First-principles data

| Formula | Symmetry | Theory | ρ_calc [g/cc] | Decomposition energy (negative if stable) [meV/atom] | E_coh [eV per atom] |
|---|---|---|---|---|---|
| AlSi6C6NH | P-3m1 | r2SCAN+rVV10 | 3.04 | 48 | 6.18 |